{"formula": "Pd8Al2B", "sg": "C2/m", "xc": "r²SCAN", "ω_p [eV]": 4.55, "rms Fermi velocity ⟨v_F²⟩^(1/2) [×10⁵ m/s]": 5.64, "ρ_0λ product [×10⁻¹⁶ Ω m²]": 14.1, "ω_p,min [eV]": 4.33, "maximum plasma frequency [eV]": 4.73, "ρ × λ (best axis) [×10⁻¹⁶ Ω m²]": 12.9}
{"formula": "HfTaMn4", "sg": "P-3m1", "xc": "r²SCAN", "ω_p [eV]": 1.67, "rms Fermi velocity ⟨v_F²⟩^(1/2) [×10⁵ m/s]": 1.57, "ρ_0λ product [×10⁻¹⁶ Ω m²]": 31.0, "ω_p,min [eV]": 1.40, "maximum plasma frequency [eV]": 2.10, "ρ × λ (best axis) [×10⁻¹⁶ Ω m²]": 20.0}
{"formula": "Rb4NaCd3F12", "sg": "Im-3m", "xc": "r²SCAN", "ω_p [eV]": 1.09, "rms Fermi velocity ⟨v_F²⟩^(1/2) [×10⁵ m/s]": 1.56, "ρ_0λ product [×10⁻¹⁶ Ω m²]": 67.3, "degree of spin polarization of the current [%]": -100}
{"formula": "NbVMo3", "sg": "Cmcm", "xc": "r²SCAN", "ω_p [eV]": 6.79, "rms Fermi velocity ⟨v_F²⟩^(1/2) [×10⁵ m/s]": 6.94, "ρ_0λ product [×10⁻¹⁶ Ω m²]": 8.01, "ω_p,min [eV]": 6.07, "maximum plasma frequency [eV]": 7.28, "ρ × λ (best axis) [×10⁻¹⁶ Ω m²]": 7.12}
{"formula": "MoNi4Pd3", "sg": "I4/mmm", "xc": "r²SCAN", "ω_p [eV]": 3.62, "rms Fermi velocity ⟨v_F²⟩^(1/2) [×10⁵ m/s]": 2.92, "ρ_0λ product [×10⁻¹⁶ Ω m²]": 12.7, "ω_p,min [eV]": 3.30, "maximum plasma frequency [eV]": 3.77, "ρ × λ (best axis) [×10⁻¹⁶ Ω m²]": 11.9}
{"formula": "Mn5FeRh6", "sg": "Immm", "xc": "r²SCAN", "ω_p [eV]": 3.77, "rms Fermi velocity ⟨v_F²⟩^(1/2) [×10⁵ m/s]": 4.05, "ρ_0λ product [×10⁻¹⁶ Ω m²]": 15.5, "ω_p,min [eV]": 2.39, "maximum plasma frequency [eV]": 4.56, "ρ × λ (best axis) [×10⁻¹⁶ Ω m²]": 10.0}
{"formula": "Fe2Pd6Ge", "sg": "Fmmm", "xc": "r²SCAN", "ω_p [eV]": 4.69, "rms Fermi velocity ⟨v_F²⟩^(1/2) [×10⁵ m/s]": 5.30, "ρ_0λ product [×10⁻¹⁶ Ω m²]": 13.9, "ω_p,min [eV]": 4.55, "maximum plasma frequency [eV]": 4.76, "ρ × λ (best axis) [×10⁻¹⁶ Ω m²]": 12.5}
{"formula": "Ti4In5Al2", "sg": "P2/m", "xc": "r²SCAN", "ω_p [eV]": 1.51, "rms Fermi velocity ⟨v_F²⟩^(1/2) [×10⁵ m/s]": 2.00, "ρ_0λ product [×10⁻¹⁶ Ω m²]": 46.6, "ω_p,min [eV]": 0.80, "maximum plasma frequency [eV]": 1.93, "ρ × λ (best axis) [×10⁻¹⁶ Ω m²]": 31.5}
{"formula": "V2IrPd5", "sg": "Amm2", "xc": "r²SCAN", "ω_p [eV]": 3.14, "rms Fermi velocity ⟨v_F²⟩^(1/2) [×10⁵ m/s]": 2.76, "ρ_0λ product [×10⁻¹⁶ Ω m²]": 15.2, "ω_p,min [eV]": 2.21, "maximum plasma frequency [eV]": 3.69, "ρ × λ (best axis) [×10⁻¹⁶ Ω m²]": 11.0}
{"formula": "Hf2Co2PdAl5", "sg": "P4/mbm", "xc": "r²SCAN", "ω_p [eV]": 3.09, "rms Fermi velocity ⟨v_F²⟩^(1/2) [×10⁵ m/s]": 4.01, "ρ_0λ product [×10⁻¹⁶ Ω m²]": 22.0, "ω_p,min [eV]": 3.03, "maximum plasma frequency [eV]": 3.21, "ρ × λ (best axis) [×10⁻¹⁶ Ω m²]": 20.1}
{"formula": "CoSbTe3", "sg": "Pnma", "xc": "r2SCAN+rVV10", "ω_p [eV]": 0.30, "rms Fermi velocity ⟨v_F²⟩^(1/2) [×10⁵ m/s]": 1.96, "ω_p,min [eV]": 0.28, "maximum plasma frequency [eV]": 0.31}
{"formula": "Y8Sb3AsTe4", "sg": "R-3m", "xc": "r2SCAN+rVV10", "ω_p [eV]": 3.85, "rms Fermi velocity ⟨v_F²⟩^(1/2) [×10⁵ m/s]": 6.33, "ρ_0λ product [×10⁻¹⁶ Ω m²]": 22.1, "ω_p,min [eV]": 3.55, "maximum plasma frequency [eV]": 3.99, "ρ × λ (best axis) [×10⁻¹⁶ Ω m²]": 20.6}
{"formula": "Ba3Cu2Sn7", "sg": "Cmmm", "xc": "r²SCAN", "ω_p [eV]": 3.40, "rms Fermi velocity ⟨v_F²⟩^(1/2) [×10⁵ m/s]": 5.52, "ρ_0λ product [×10⁻¹⁶ Ω m²]": 25.5, "ω_p,min [eV]": 2.36, "maximum plasma frequency [eV]": 3.97, "ρ × λ (best axis) [×10⁻¹⁶ Ω m²]": 19.7}
{"formula": "La3Rh4Sn2", "sg": "C2/m", "xc": "r²SCAN", "ω_p [eV]": 3.13, "rms Fermi velocity ⟨v_F²⟩^(1/2) [×10⁵ m/s]": 4.13, "ρ_0λ product [×10⁻¹⁶ Ω m²]": 22.4, "ω_p,min [eV]": 2.11, "maximum plasma frequency [eV]": 4.27, "ρ × λ (best axis) [×10⁻¹⁶ Ω m²]": 13.2}
{"formula": "Sc2RhGa", "sg": "P4/mmm", "xc": "r²SCAN", "ω_p [eV]": 5.00, "rms Fermi velocity ⟨v_F²⟩^(1/2) [×10⁵ m/s]": 5.84, "ρ_0λ product [×10⁻¹⁶ Ω m²]": 11.7, "ω_p,min [eV]": 4.99, "maximum plasma frequency [eV]": 5.00, "ρ × λ (best axis) [×10⁻¹⁶ Ω m²]": 11.6}
{"formula": "Ca2LaAl9", "sg": "R-3m", "xc": "r²SCAN", "ω_p [eV]": 3.87, "rms Fermi velocity ⟨v_F²⟩^(1/2) [×10⁵ m/s]": 5.01, "ρ_0λ product [×10⁻¹⁶ Ω m²]": 18.2, "ω_p,min [eV]": 3.58, "maximum plasma frequency [eV]": 4.01, "ρ × λ (best axis) [×10⁻¹⁶ Ω m²]": 17.2}
{"formula": "Ti2CrPt", "sg": "P4/mmm", "xc": "r²SCAN", "ω_p [eV]": 4.71, "rms Fermi velocity ⟨v_F²⟩^(1/2) [×10⁵ m/s]": 4.90, "ρ_0λ product [×10⁻¹⁶ Ω m²]": 11.7, "ω_p,min [eV]": 3.02, "maximum plasma frequency [eV]": 5.36, "ρ × λ (best axis) [×10⁻¹⁶ Ω m²]": 9.38}
{"formula": "Rb2CuBr3Cl", "sg": "Immm", "xc": "r2SCAN+U+rVV10", "ω_p [eV]": 1.59, "rms Fermi velocity ⟨v_F²⟩^(1/2) [×10⁵ m/s]": 4.45, "ρ_0λ product [×10⁻¹⁶ Ω m²]": 91.8, "ω_p,min [eV]": 0.36, "maximum plasma frequency [eV]": 1.99, "ρ × λ (best axis) [×10⁻¹⁶ Ω m²]": 60.4}
{"formula": "Li2CdPb", "sg": "F-43m", "xc": "r²SCAN", "ω_p [eV]": 2.91, "rms Fermi velocity ⟨v_F²⟩^(1/2) [×10⁵ m/s]": 7.87, "ρ_0λ product [×10⁻¹⁶ Ω m²]": 50.8}
{"formula": "Mn2Ga2Sn", "sg": "C2/m", "xc": "r²SCAN", "ω_p [eV]": 3.19, "rms Fermi velocity ⟨v_F²⟩^(1/2) [×10⁵ m/s]": 4.60, "ρ_0λ product [×10⁻¹⁶ Ω m²]": 23.5, "ω_p,min [eV]": 2.60, "maximum plasma frequency [eV]": 3.46, "ρ × λ (best axis) [×10⁻¹⁶ Ω m²]": 20.2}
{"formula": "Mg5Pd6Zn", "sg": "Immm", "xc": "r²SCAN", "ω_p [eV]": 6.85, "rms Fermi velocity ⟨v_F²⟩^(1/2) [×10⁵ m/s]": 8.44, "ρ_0λ product [×10⁻¹⁶ Ω m²]": 9.27, "ω_p,min [eV]": 6.23, "maximum plasma frequency [eV]": 7.31, "ρ × λ (best axis) [×10⁻¹⁶ Ω m²]": 8.52}
{"formula": "Hf2Ni2Pd", "sg": "P4/mbm", "xc": "r²SCAN", "ω_p [eV]": 3.58, "rms Fermi velocity ⟨v_F²⟩^(1/2) [×10⁵ m/s]": 3.49, "ρ_0λ product [×10⁻¹⁶ Ω m²]": 14.4, "ω_p,min [eV]": 3.08, "maximum plasma frequency [eV]": 4.42, "ρ × λ (best axis) [×10⁻¹⁶ Ω m²]": 10.2}
{"formula": "LaMgGa", "sg": "Pnma", "xc": "r²SCAN", "ω_p [eV]": 1.57, "rms Fermi velocity ⟨v_F²⟩^(1/2) [×10⁵ m/s]": 2.68, "ρ_0λ product [×10⁻¹⁶ Ω m²]": 61.2, "ω_p,min [eV]": 1.36, "maximum plasma frequency [eV]": 1.90, "ρ × λ (best axis) [×10⁻¹⁶ Ω m²]": 43.7}
{"formula": "Zr2CuIn3", "sg": "Cm", "xc": "r²SCAN", "ω_p [eV]": 2.30, "rms Fermi velocity ⟨v_F²⟩^(1/2) [×10⁵ m/s]": 4.00, "ρ_0λ product [×10⁻¹⁶ Ω m²]": 39.6, "ω_p,min [eV]": 1.84, "maximum plasma frequency [eV]": 2.99, "ρ × λ (best axis) [×10⁻¹⁶ Ω m²]": 23.8}